With r²SCAN, we obtain for ordered Hf0.75Zr0.25 (Imm2) an electric field gradient Vzz at Zr of 4.20 ×10²¹ V/m², an EFG asymmetry parameter η at the Zr site of 0.05, a Zr quadrupolar coupling magnitude of 17.9 MHz and a highest NQR transition frequency for Zr of 5.36 MHz.
Calculations on Sc3Mg3PdPt2 (P-62m) with r²SCAN yield an electric field gradient Vzz at Sc of 2.10 ×10²¹ V/m², an EFG asymmetry parameter η at the Sc site of 0.28, a Sc quadrupolar coupling magnitude of 11.2 MHz, a highest NQR transition frequency for Sc of 2.38 MHz, an electric field gradient Vzz at Mg of -0.42 ×10²¹ V/m² and an EFG asymmetry parameter η at the Mg site of 0.23.
With r²SCAN+rVV10, we obtain for K2Cd2PuTe4 (C2/m) an electric field gradient Vzz at K of 0.25 ×10²¹ V/m², an EFG asymmetry parameter η at the K site of 0.10, a K quadrupolar coupling magnitude of 0.369 MHz, a highest NQR transition frequency for K of 0.185 MHz, an electric field gradient Vzz at Cd of -4.67 ×10²¹ V/m² and an EFG asymmetry parameter η at the Cd site of 0.59.
With r²SCAN, we obtain for WTe3O12 (P2) an electric field gradient Vzz at W of 12.2 ×10²¹ V/m² and an EFG asymmetry parameter η at the W site of 0.76.
With r²SCAN, we obtain for Ni5GaBi (P4/mmm) an electric field gradient Vzz at Ga of -2.25 ×10²¹ V/m², an EFG asymmetry parameter η at the Ga site of 0.00, a Ga quadrupolar coupling magnitude of 9.32 MHz, a highest NQR transition frequency for Ga of 4.66 MHz, an electric field gradient Vzz at Bi of -25.2 ×10²¹ V/m² and an EFG asymmetry parameter η at the Bi site of 0.00.
Calculations on Rh2AgB (R-3m) with r²SCAN yield an electric field gradient Vzz at Rh of -0.37 ×10²¹ V/m², an EFG asymmetry parameter η at the Rh site of 0.00, an electric field gradient Vzz at Ag of -1.25 ×10²¹ V/m², an EFG asymmetry parameter η at the Ag site of 0.00, an electric field gradient Vzz at B of -0.38 ×10²¹ V/m² and an EFG asymmetry parameter η at the B site of 0.00.
With r²SCAN+U, we obtain for K2Cu3FeF12 (P1) an electric field gradient Vzz at Fe of -4.85 ×10²¹ V/m² and an EFG asymmetry parameter η at the Fe site of 0.69.
With r²SCAN, we obtain for Sc6RuPd (I4/mmm) an electric field gradient Vzz at Ru of -4.32 ×10²¹ V/m², an EFG asymmetry parameter η at the Ru site of 0.00, a Ru quadrupolar coupling magnitude of 48.0 MHz, a highest NQR transition frequency for Ru of 14.4 MHz, an electric field gradient Vzz at Pd of 2.87 ×10²¹ V/m² and an EFG asymmetry parameter η at the Pd site of 0.00.
Calculations on Sc12ZrAl3 (P4/mmm) with r²SCAN yield an electric field gradient Vzz at Zr of 0.72 ×10²¹ V/m², an EFG asymmetry parameter η at the Zr site of 0.00, a Zr quadrupolar coupling magnitude of 3.05 MHz and a highest NQR transition frequency for Zr of 0.915 MHz.
With r²SCAN+rVV10, we obtain for Tl2PdICl3 (Amm2) an electric field gradient Vzz at Tl of 3.43 ×10²¹ V/m², an EFG asymmetry parameter η at the Tl site of 0.95, an electric field gradient Vzz at I of 57.5 ×10²¹ V/m², an EFG asymmetry parameter η at the I site of 0.05, an I quadrupolar coupling magnitude of 957 MHz and a highest NQR transition frequency for I of 287 MHz.
With r²SCAN+rVV10, we obtain for Cs3Sr2Cl7 (I4/mmm) an electric field gradient Vzz at Sr of -0.79 ×10²¹ V/m², an EFG asymmetry parameter η at the Sr site of 0.00, a Sr quadrupolar coupling magnitude of 5.81 MHz and a highest NQR transition frequency for Sr of 0.969 MHz.
With r²SCAN, we obtain for Li9NS3 (Pm-3m) an electric field gradient Vzz at N of 0.00 ×10²¹ V/m², an electric field gradient Vzz at S of 1.79 ×10²¹ V/m², an EFG asymmetry parameter η at the S site of 0.00, a S quadrupolar coupling magnitude of 3.01 MHz and a highest NQR transition frequency for S of 1.51 MHz.
Calculations on Sr2CaPt7Si2 (R-3m) with r²SCAN yield an electric field gradient Vzz at Sr of -0.25 ×10²¹ V/m², an EFG asymmetry parameter η at the Sr site of 0.00, a Sr quadrupolar coupling magnitude of 1.86 MHz, a highest NQR transition frequency for Sr of 0.310 MHz, an electric field gradient Vzz at Ca of 1.65 ×10²¹ V/m² and an EFG asymmetry parameter η at the Ca site of 0.00.
With r²SCAN, we obtain for Mn2Au6Al (P4_2/mnm) an electric field gradient Vzz at Mn of 0.44 ×10²¹ V/m², a Mn quadrupolar coupling magnitude of 3.52 MHz, a highest NQR transition frequency for Mn of 1.03 MHz, an electric field gradient Vzz at Al of -0.77 ×10²¹ V/m² and an EFG asymmetry parameter η at the Al site of 0.79.
With r²SCAN, we obtain for Y2MgZrO6 (P2_1/c) an electric field gradient Vzz at Zr of -3.52 ×10²¹ V/m², an EFG asymmetry parameter η at the Zr site of 0.87, a Zr quadrupolar coupling magnitude of 15.0 MHz and a highest NQR transition frequency for Zr of 4.05 MHz.
Calculations on Np3Te4 (I-43d) with r²SCAN+rVV10 yield an electric field gradient Vzz at Te of 2.65 ×10²¹ V/m² and an EFG asymmetry parameter η at the Te site of 0.00.
With r²SCAN+U+rVV10, we obtain for CsSrCrCl6 (P312) an electric field gradient Vzz at Cl of 11.7 ×10²¹ V/m², an EFG asymmetry parameter η at the Cl site of 0.29, a Cl quadrupolar coupling magnitude of 23.1 MHz and a highest NQR transition frequency for Cl of 11.7 MHz.
With r²SCAN+rVV10, we obtain for rutile-type CaCl2 an electric field gradient Vzz at Ca of 0.75 ×10²¹ V/m², an EFG asymmetry parameter η at the Ca site of 0.86, a Ca quadrupolar coupling magnitude of 0.738 MHz, a highest NQR transition frequency for Ca of 0.146 MHz, an electric field gradient Vzz at Cl of -4.49 ×10²¹ V/m² and an EFG asymmetry parameter η at the Cl site of 0.41.
With r²SCAN, we obtain for Fr2Pb2Ge2O7 (P-3m1) an electric field gradient Vzz at Fr of 10.9 ×10²¹ V/m², an EFG asymmetry parameter η at the Fr site of 0.00, an electric field gradient Vzz at Pb of -29.8 ×10²¹ V/m², an EFG asymmetry parameter η at the Pb site of 0.00, an electric field gradient Vzz at Ge of 8.07 ×10²¹ V/m² and an EFG asymmetry parameter η at the Ge site of 0.00.
Calculations on Na4CoO3 (Cc) with r²SCAN+U yield an electric field gradient Vzz at Co of 3.29 ×10²¹ V/m², an EFG asymmetry parameter η at the Co site of 0.56, a Co quadrupolar coupling magnitude of 33.5 MHz and a highest NQR transition frequency for Co of 6.94 MHz.
With r²SCAN, we obtain for BaIrGa (P6_3/mmc) an electric field gradient Vzz at Ba of -16.1 ×10²¹ V/m², an EFG asymmetry parameter η at the Ba site of 0.00, a Ba quadrupolar coupling magnitude of 92.0 MHz, a highest NQR transition frequency for Ba of 46.0 MHz, an electric field gradient Vzz at Ga of 12.6 ×10²¹ V/m² and an EFG asymmetry parameter η at the Ga site of 0.00.
Calculations on Cu2FeF6 (P2_1/c) with r²SCAN+U yield an electric field gradient Vzz at Cu of -21.8 ×10²¹ V/m², an EFG asymmetry parameter η at the Cu site of 0.24, a Cu quadrupolar coupling magnitude of 116 MHz, a highest NQR transition frequency for Cu of 58.4 MHz, an electric field gradient Vzz at Fe of 15.8 ×10²¹ V/m² and an EFG asymmetry parameter η at the Fe site of 0.31.
Calculations on Ca8AgGa2 (C2/m) with r²SCAN yield an electric field gradient Vzz at Ag of 4.89 ×10²¹ V/m², an EFG asymmetry parameter η at the Ag site of 0.65, an electric field gradient Vzz at Ga of -4.71 ×10²¹ V/m², an EFG asymmetry parameter η at the Ga site of 0.54, a Ga quadrupolar coupling magnitude of 19.5 MHz and a highest NQR transition frequency for Ga of 10.2 MHz.
With r²SCAN+rVV10, we obtain for Rb2CaCe2Se6 (C2/m) an electric field gradient Vzz at Rb of -4.20 ×10²¹ V/m², an EFG asymmetry parameter η at the Rb site of 0.20, a Rb quadrupolar coupling magnitude of 13.6 MHz, a highest NQR transition frequency for Rb of 6.83 MHz, an electric field gradient Vzz at Ca of 0.97 ×10²¹ V/m² and an EFG asymmetry parameter η at the Ca site of 0.30.
With r²SCAN, we obtain for Ti2MnGa (P4/mmm) an electric field gradient Vzz at Ti of -0.32 ×10²¹ V/m², an EFG asymmetry parameter η at the Ti site of 0.00, a Ti quadrupolar coupling magnitude of 1.93 MHz, a highest NQR transition frequency for Ti of 0.415 MHz, an electric field gradient Vzz at Mn of 3.03 ×10²¹ V/m² and an EFG asymmetry parameter η at the Mn site of 0.00.
With r²SCAN, we obtain for Ba4Ag2In (R-3m) an electric field gradient Vzz at Ag of -0.48 ×10²¹ V/m², an EFG asymmetry parameter η at the Ag site of 0.00, an electric field gradient Vzz at In of 1.94 ×10²¹ V/m², an EFG asymmetry parameter η at the In site of 0.00, an In quadrupolar coupling magnitude of 36.3 MHz and a highest NQR transition frequency for In of 6.05 MHz.
With r²SCAN, we obtain for ordered VW0.5Mo2.5 (I4/mmm) an electric field gradient Vzz at V of 0.09 ×10²¹ V/m², an EFG asymmetry parameter η at the V site of 0.27, a V quadrupolar coupling magnitude of 0.110 MHz, a highest NQR transition frequency for V of 0.023 MHz, an electric field gradient Vzz at W of 1.25 ×10²¹ V/m² and an EFG asymmetry parameter η at the W site of 0.00.
Calculations on Mo3Ru (Pm-3n) with r²SCAN yield an electric field gradient Vzz at Mo of 4.50 ×10²¹ V/m², an EFG asymmetry parameter η at the Mo site of 0.00, a Mo quadrupolar coupling magnitude of 2.39 MHz, a highest NQR transition frequency for Mo of 0.717 MHz and an electric field gradient Vzz at Ru of 0.00 ×10²¹ V/m².
With r²SCAN, we obtain for FeTa3S6 (P6_322) an electric field gradient Vzz at Fe of 13.3 ×10²¹ V/m², an EFG asymmetry parameter η at the Fe site of 0.20, an electric field gradient Vzz at S of 3.14 ×10²¹ V/m², an EFG asymmetry parameter η at the S site of 0.49, a S quadrupolar coupling magnitude of 5.27 MHz and a highest NQR transition frequency for S of 2.74 MHz.
With r²SCAN, we obtain for Y3Mn2Co7 (R-3m) an electric field gradient Vzz at Mn of -4.72 ×10²¹ V/m², an EFG asymmetry parameter η at the Mn site of 0.00, a Mn quadrupolar coupling magnitude of 37.7 MHz and a highest NQR transition frequency for Mn of 11.3 MHz.
With r²SCAN, we obtain for LaGdZn2As2O2 (P4mm) an electric field gradient Vzz at La of 6.92 ×10²¹ V/m², an EFG asymmetry parameter η at the La site of 0.00, a La quadrupolar coupling magnitude of 34.5 MHz, a highest NQR transition frequency for La of 7.38 MHz, an electric field gradient Vzz at Gd of 18.6 ×10²¹ V/m² and an EFG asymmetry parameter η at the Gd site of 0.00.
Calculations on Ag(AsF6)F (Pnma) with r²SCAN yield an electric field gradient Vzz at Ag of 18.3 ×10²¹ V/m², an EFG asymmetry parameter η at the Ag site of 0.18, an electric field gradient Vzz at As of -3.10 ×10²¹ V/m², an EFG asymmetry parameter η at the As site of 0.10, an As quadrupolar coupling magnitude of 23.3 MHz and a highest NQR transition frequency for As of 11.7 MHz.